Simulation summary

Formula	Symmetry	Functional	Remark	Result
Sr2SbVO6	P4/mmm	PBEsol	another spin order may be lower	magnetic moment 1.52 μB/formula unit
alpha-BaTi(PO4)2	-	r²SCAN	-	net moment 0.00 μB/formula unit
MoRh3Co2	P-6m2, hexagonal	LDA	another spin order may be lower	M_tot 4.06 μB per formula unit
RuP4 (ruthenium tetraphosphide)	P41212, tetragonal	r2SCAN+rVV10	-	total spin moment 0.00 μB per formula unit
CsAs3O6	C2/c, monoclinic	HSE06	-	net magnetic moment 0.00 μB/formula unit
cubic lanthanum iron oxide	Pm-3m, cubic	PBEsol	another spin order may be lower	net moment 2.68 μB/formula unit
Ca3Fe2O4Cl2	I4/mmm, tetragonal	r²SCAN	another spin order may be lower	total magnetic moment 7.44 μB per formula unit
chalcopyrite zinc germanium diarsenide	I-42d, tetragonal	r2SCAN+rVV10	-	magnetic moment 0.00 μB per formula unit